Task: estimate the r²SCAN+rVV10 result for Tl₃AmS₃ (P2₁/m).
Answer: free-carrier plasma frequency 1.04 eV, rms electron group velocity at EF 1.76 ×10⁵ m/s, ρ0 × λ 89.5 ×10⁻¹⁶ Ω m², lowest plasma frequency ωp 0.37 eV, plasma frequency along the direction where it is highest 1.70 eV and product of resistivity and electron mean free path along the most favourable axis 34.9 ×10⁻¹⁶ Ω m²

Q: What does r²SCAN give for EuPdCuP₂ (I-4m2)?
A: The free-carrier plasma frequency is 3.79 eV, the rms electron group velocity at EF is 4.97 ×10⁵ m/s, the ρ0 × λ is 18.7 ×10⁻¹⁶ Ω m², the lowest plasma frequency ωp is 3.72 eV, the plasma frequency along the direction where it is highest is 3.91 eV and the product of resistivity and electron mean free path along the most favourable axis is 17.4 ×10⁻¹⁶ Ω m².

Task: estimate the r²SCAN result for Rh₅In₄Ga (P4/mmm).
Answer: free-carrier plasma frequency 4.75 eV, rms electron group velocity at EF 6.92 ×10⁵ m/s, ρ0 × λ 17.1 ×10⁻¹⁶ Ω m², lowest plasma frequency ωp 4.72 eV, plasma frequency along the direction where it is highest 4.81 eV and product of resistivity and electron mean free path along the most favourable axis 16.0 ×10⁻¹⁶ Ω m²

Q: What does r²SCAN give for Y6Ag3Al (P21/m)?
A: The free-carrier plasma frequency is 1.59 eV, the rms electron group velocity at EF is 1.94 ×10⁵ m/s, the ρ0 × λ is 40.3 ×10⁻¹⁶ Ω m², the lowest plasma frequency ωp is 1.44 eV, the plasma frequency along the direction where it is highest is 1.67 eV and the product of resistivity and electron mean free path along the most favourable axis is 36.8 ×10⁻¹⁶ Ω m².

Q: What does r²SCAN+rVV10 give for Y2Te (C2/m)?
A: The free-carrier plasma frequency is 1.39 eV, the rms electron group velocity at EF is 1.85 ×10⁵ m/s, the ρ0 × λ is 55.2 ×10⁻¹⁶ Ω m², the lowest plasma frequency ωp is 1.03 eV, the plasma frequency along the direction where it is highest is 1.83 eV and the product of resistivity and electron mean free path along the most favourable axis is 38.5 ×10⁻¹⁶ Ω m².

Task: estimate the r²SCAN result for HfZr₃Ag₂ (P4mm).
Answer: free-carrier plasma frequency 3.54 eV, rms electron group velocity at EF 4.66 ×10⁵ m/s, ρ0 × λ 19.6 ×10⁻¹⁶ Ω m², lowest plasma frequency ωp 3.51 eV, plasma frequency along the direction where it is highest 3.60 eV and product of resistivity and electron mean free path along the most favourable axis 19.4 ×10⁻¹⁶ Ω m²

Task: estimate the r²SCAN result for Am6ReO12 (R-3).
Answer: free-carrier plasma frequency 0.60 eV, rms electron group velocity at EF 0.73 ×10⁵ m/s, ρ0 × λ 113 ×10⁻¹⁶ Ω m², lowest plasma frequency ωp 0.53 eV, plasma frequency along the direction where it is highest 0.72 eV and product of resistivity and electron mean free path along the most favourable axis 87.1 ×10⁻¹⁶ Ω m²

Task: estimate the r²SCAN result for SrCaLa₂Co (P4/mmm).
Answer: free-carrier plasma frequency 2.74 eV, rms electron group velocity at EF 3.28 ×10⁵ m/s, ρ0 × λ 23.2 ×10⁻¹⁶ Ω m², lowest plasma frequency ωp 2.70 eV, plasma frequency along the direction where it is highest 2.75 eV and product of resistivity and electron mean free path along the most favourable axis 22.9 ×10⁻¹⁶ Ω m²

Task: estimate the r²SCAN result for LaIrIn5 (P4/mmm).
Answer: free-carrier plasma frequency 4.73 eV, rms electron group velocity at EF 7.96 ×10⁵ m/s, ρ0 × λ 18.1 ×10⁻¹⁶ Ω m², lowest plasma frequency ωp 4.00 eV, plasma frequency along the direction where it is highest 5.06 eV and product of resistivity and electron mean free path along the most favourable axis 15.9 ×10⁻¹⁶ Ω m²

Task: estimate the r²SCAN result for TaV₂ Laves phase (Fd-3m).
Answer: free-carrier plasma frequency 3.25 eV, rms electron group velocity at EF 1.75 ×10⁵ m/s and ρ0 × λ 9.58 ×10⁻¹⁶ Ω m²

Q: What does r²SCAN give for Pt₄Cd₃Al (P4/mmm)?
A: The free-carrier plasma frequency is 6.19 eV, the rms electron group velocity at EF is 9.55 ×10⁵ m/s, the ρ0 × λ is 13.4 ×10⁻¹⁶ Ω m², the lowest plasma frequency ωp is 5.96 eV, the plasma frequency along the direction where it is highest is 6.63 eV and the product of resistivity and electron mean free path along the most favourable axis is 12.7 ×10⁻¹⁶ Ω m².

Q: What does r²SCAN give for W₂RuIr (Pmma)?
A: The free-carrier plasma frequency is 7.27 eV, the rms electron group velocity at EF is 6.42 ×10⁵ m/s, the ρ0 × λ is 6.38 ×10⁻¹⁶ Ω m², the lowest plasma frequency ωp is 6.64 eV, the plasma frequency along the direction where it is highest is 7.95 eV and the product of resistivity and electron mean free path along the most favourable axis is 5.27 ×10⁻¹⁶ Ω m².

Task: estimate the r²SCAN result for NbMnCoPt (Pmmm).
Answer: free-carrier plasma frequency 4.39 eV, rms electron group velocity at EF 4.16 ×10⁵ m/s, ρ0 × λ 12.3 ×10⁻¹⁶ Ω m², lowest plasma frequency ωp 3.77 eV, plasma frequency along the direction where it is highest 4.71 eV and product of resistivity and electron mean free path along the most favourable axis 10.4 ×10⁻¹⁶ Ω m²

Q: What does r²SCAN give for Na₂SrLaF₈ (I-4m2)?
A: The free-carrier plasma frequency is 1.12 eV, the rms electron group velocity at EF is 0.99 ×10⁵ m/s, the ρ0 × λ is 42.0 ×10⁻¹⁶ Ω m², the lowest plasma frequency ωp is 0.41 eV, the plasma frequency along the direction where it is highest is 1.34 eV and the product of resistivity and electron mean free path along the most favourable axis is 29.9 ×10⁻¹⁶ Ω m².

Task: estimate the r²SCAN+rVV10 result for Ba₆Pt₂AsI₃ (C2/m).
Answer: free-carrier plasma frequency 1.21 eV, rms electron group velocity at EF 1.84 ×10⁵ m/s, ρ0 × λ 65.1 ×10⁻¹⁶ Ω m², lowest plasma frequency ωp 1.05 eV, plasma frequency along the direction where it is highest 1.41 eV and product of resistivity and electron mean free path along the most favourable axis 48.5 ×10⁻¹⁶ Ω m²

Task: estimate the r²SCAN result for Eu₂IrGa₃ (P6₃/mmc).
Answer: free-carrier plasma frequency 2.01 eV, rms electron group velocity at EF 1.86 ×10⁵ m/s, ρ0 × λ 25.3 ×10⁻¹⁶ Ω m², lowest plasma frequency ωp 1.93 eV, plasma frequency along the direction where it is highest 2.05 eV and product of resistivity and electron mean free path along the most favourable axis 24.1 ×10⁻¹⁶ Ω m²